First-principles data

- BaSb₂Sr₂ [P3̄m1, #164]: r2SCAN+rVV10 50 K vibrational entropy 47.5 J/(mol K), 100 K vibrational entropy 111.0 J/(mol K), 200 K vibrational entropy 190.5 J/(mol K), 298 K vibrational entropy 239.0 J/(mol K), 600 K vibrational entropy 325.0 J/(mol K), 1000 K vibrational entropy 388.5 J/(mol K)
- tetragonal silver iodide (AgI): r2SCAN+rVV10 50 K vibrational entropy 32.0 J/(mol K), 100 K vibrational entropy 59.8 J/(mol K), 200 K vibrational entropy 92.4 J/(mol K), 298 K vibrational entropy 112.0 J/(mol K), 600 K vibrational entropy 146.6 J/(mol K), 1000 K vibrational entropy 172.0 J/(mol K); vs observed: AgI (phase not stated): standard entropy 115.53 J/(mol K)